formula, symmetry, functional, result
Fe11MoY, "Imm2, No. 44", DFT (r2SCAN), energy above hull 55 meV/atom; cohesive energy 4.65 eV/atom; states at Fermi level 0.65 per eV per atom; unenhanced Sommerfeld coefficient 19.8 mJ/(mol K²); density 7.63 g/cm³
Zn3Zr3N, "Fd-3m, No. 227", DFT (r2SCAN), isochoric heat capacity (50 K) 39.2 J/(mol K); isochoric heat capacity (100 K) 100.1 J/(mol K); isochoric heat capacity (200 K) 143.5 J/(mol K); isochoric heat capacity (298 K) 158.2 J/(mol K); isochoric heat capacity (600 K) 170.1 J/(mol K); isochoric heat capacity (1000 K) 172.9 J/(mol K)